First-principles data

| Crystal | Symmetry | Functional | Remark | Result |
|---|---|---|---|---|
| Y3Rh3Zn | Cmcm | r2SCAN | - | interband ε2 (0.5 eV) 51; interband ε2 (0.75 eV) 41; interband ε2 (1 eV) 32; interband ε2 (1.25 eV) 25; interband ε2 (1.5 eV) 22; interband ε2 (2 eV) 19 |
| ordered CdTe$_{0.75}$Se$_{0.25}$ | P$\bar{4}$3m | r²SCAN and r²SCAN+rVV10 | signs depend on the cell's orientation | Pockels coefficient (r41) 5.12 pm/V |